DFT results

Within r²SCAN, Al₈CaMn₄ in #139 is found to have a constant-volume heat capacity (Cv, 50 K) of 38 J/(mol K), a constant-volume heat capacity (Cv, 100 K) of 147 J/(mol K), a constant-volume heat capacity (Cv, 200 K) of 256 J/(mol K), a constant-volume heat capacity (Cv, 298 K) of 291 J/(mol K), a constant-volume heat capacity (Cv, 600 K) of 316 J/(mol K) and a constant-volume heat capacity (Cv, 1000 K) of 321 J/(mol K).

CoRhY₆ in #31 was studied in r²SCAN, where its convex hull distance ΔE_hull equals 17 meV per atom, its energy of cohesion equals 4.63 eV/atom, its DOS at the Fermi level equals 1.00 per eV per atom, its bare electronic specific heat coefficient γ equals 18.80 mJ/(mol K²) and its crystal density equals 5.38 g/cc.

Within r²SCAN, Ti4Au3Sn2 in C2/m is found to have a convex hull distance ΔE_hull of 48 meV per atom, an energy of cohesion of 4.34 eV/atom, a DOS at the Fermi level of 0.33 per eV per atom, a bare electronic specific heat coefficient γ of 7.11 mJ/(mol K²), a crystal density of 10.47 g/cc and a formation energy with SOC of -0.415 eV/atom.

Rh3AuZn4 in Pmmm was studied in r²SCAN, where its convex hull distance ΔE_hull equals 7 meV per atom, its energy of cohesion equals 3.64 eV/atom, its DOS at the Fermi level equals 0.29 per eV per atom, its bare electronic specific heat coefficient γ equals 5.44 mJ/(mol K²), its crystal density equals 11.56 g/cc and its formation energy with SOC equals -0.436 eV/atom.

Within r²SCAN, beta-Cs₂O₄S is found to have a constant-volume heat capacity (Cv, 50 K) of 62.3 J/(mol K), a constant-volume heat capacity (Cv, 100 K) of 88.9 J/(mol K), a constant-volume heat capacity (Cv, 200 K) of 111.3 J/(mol K), a constant-volume heat capacity (Cv, 298 K) of 128.1 J/(mol K), a constant-volume heat capacity (Cv, 600 K) of 155.4 J/(mol K) and a constant-volume heat capacity (Cv, 1000 K) of 166.6 J/(mol K). Measurements on it find a heat capacity of 135.1 J/(mol K) (298 K).

Co₃Nb in #139 (at p = 1.5 GPa) was studied in PBEsol+DMFT, where its electronic specific heat coefficient equals 26.520 mJ/(mol K²).

Within r²SCAN, Ca2MgPt4Si3 in P-4m2 is found to have a convex hull distance ΔE_hull of 11 meV per atom, an energy of cohesion of 5.26 eV/atom, a DOS at the Fermi level of 0.49 per eV per atom, a bare electronic specific heat coefficient γ of 11.6 mJ/(mol K²), a crystal density of 8.97 g/cc and a formation energy with SOC of -0.980 eV/atom.

Within r²SCAN, KCu2SeS in I4mm is found to have a convex hull distance ΔE_hull of 0.0 meV per atom, an energy of cohesion of 3.50 eV/atom, a DOS at the Fermi level of 0.50 per eV per atom, a bare electronic specific heat coefficient γ of 5.90 mJ/(mol K²) and a crystal density of 4.55 g/cc.